DFT results

r2SCAN+rVV10 run on orthorhombic BaBi2Cs2Sr (Pmn21, no. 31) finished: conventional cell volume = 569.2 Å³, number of formula units Z = 2
PW91 run on rhombohedral Li5Zn2 (R-3m, no. 166) finished: unit cell volume (hexagonal axes, Z = 3) = 330.6 Å³, volume per atom = 15.74 Å³